Simulation summary

Crystal & Symmetry & System & Theory & Lattice thermal conductivity within one 100 nm grain (a) [W/(m K)] & Lattice thermal conductivity within one 100 nm grain (b) [W/(m K)] & Lattice thermal conductivity within one 100 nm grain (c) [W/(m K)] \\
\hline
monoclinic SrP2O6 & P21/c, #14 & T/K = 600 & r2SCAN & 1.7 & 0.85 & 0.87 \\